Within LDA, InGaN2 [P3m1] is found to have a unit cell volume of 51.97 Å³, a number of formula units Z of 1 and a volume per atom of 12.99 Å³.

Within PET-OMat-S (machine-learned potential), NiAu3 [C2/m] is found to have a unit cell volume of 130.2 Å³, a number of formula units Z of 2 and a volume per atom of 16.28 Å³.

Within r2SCAN, Li2WO4·H2O [P1, No. 1] is found to have a unit cell volume (10 atoms) of 122.3 Å³.

N2S5O7 [P1, No. 1] was studied in r2SCAN+D4, where its unit cell volume equals 228.6 Å³, its number of atoms in the cell equals 14 and its volume per atom equals 16.33 Å³.

ordered Ta1.5Nb1.5Mo [R-3m, No. 166] was studied in HSE06, where its unit cell volume (hexagonal axes, 24 atoms) equals 412.6 Å³.

Ca5La3Se8 [R-3m, No. 166] was studied in r2SCAN, where its unit cell volume (hexagonal axes, 48 atoms) equals 1294 Å³.

VW2B4 [Immm, No. 71] was studied in r2SCAN, where its unit cell volume equals 130.1 Å³ and its number of formula units Z equals 2.

Within MS2, indium suboxide [Pn-3m, No. 224] is found to have a unit cell volume of 125.4 Å³, a number of formula units Z of 2 and a volume per atom of 20.91 Å³.

Within PBE, Ga5P4As [R3m] is found to have a unit cell volume (hexagonal axes) of 642.2 Å³ and a number of atoms in the cell of 30.

ordered PbHgS0.5Te1.5 [R3m, No. 160] was studied in r2SCAN, where its unit cell volume (hexagonal axes) equals 909.0 Å³ and its number of atoms in the cell equals 24.

Within rev-vdW-DF2, hafnium disulfide [Pa-3, No. 205] is found to have a unit cell volume of 244.8 Å³, a number of atoms in the cell of 12 and a volume per atom of 20.40 Å³.

Within r2SCAN+U, LiNiF4 [Cmm2, No. 35] is found to have a unit cell volume of 368.6 Å³, a number of formula units Z of 6 and a volume per atom of 10.24 Å³.

Within r2SCAN, Ba2CuOsO6 [I4/mmm, No. 139] is found to have a unit cell volume of 266.6 Å³ and a number of formula units Z of 2.

Fe2Co4AlGe [P4/nmm, No. 129] was studied in PBEsol, where its unit cell volume (16 atoms) equals 179.4 Å³.

Within PBE, Sc2GaAlO6 [R3] is found to have a unit cell volume (hexagonal axes, 30 atoms) of 316.0 Å³.

Ca2BiTaO6 [P4/mmm, No. 123] was studied in PBE, where its unit cell volume equals 152.0 Å³ and its number of atoms in the cell equals 10.

Co2Cu [I4/mmm] was studied in PBE, where its unit cell volume (Z = 2) equals 67.72 Å³ and its volume per atom equals 11.29 Å³.

ScPd5In2 [I4/mmm] was studied in r2SCAN, where its unit cell volume equals 266.5 Å³, its number of formula units Z equals 2 and its volume per atom equals 16.65 Å³.

Within PBE, W2MoO9 [Cmmm, No. 65] is found to have a unit cell volume of 368.2 Å³, a number of formula units Z of 2 and a volume per atom of 15.34 Å³.

Sc4Pt2PdCu [R-3m, No. 166] was studied in PBEsol, where its unit cell volume (hexagonal axes, Z = 3) equals 411.5 Å³.

NaLiTe [P42/mmc, No. 131] was studied in PET-MAD-S 1.6 (machine-learned potential), where its unit cell volume equals 166.4 Å³, its number of formula units Z equals 2 and its volume per atom equals 27.73 Å³.

Within r2SCAN, Hf6Os7Al16 [Fm-3m, No. 225] is found to have a unit cell volume of 1843 Å³ and a number of atoms in the cell of 116.

Ti2Nb [P-3m1, No. 164] was studied in r2SCAN, where its unit cell volume (Z = 1) equals 52.80 Å³.

Within PBE, NbAs [I41md] is found to have a unit cell volume (Z = 4) of 143.5 Å³.